Compound & Symmetry & Functional & Elastic constant (C11) [GPa] & Elastic constant (C12) [GPa] & Elastic constant (C13) [GPa] & Elastic constant (C33) [GPa] & Elastic constant (C44) [GPa] & Elastic constant (C66) [GPa] \\
\hline
CaSc$_{2}$Ag$_{3}$ & #123 & DFT-r2SCAN & 97.2 & 51.5 & 50.8 & 105 & 28.2 & 36.8 \\
ScRh4CuGa2 & P4/mmm & DFT-r2SCAN & 321 & 118 & 151 & 291 & 97.1 & 66.7 \\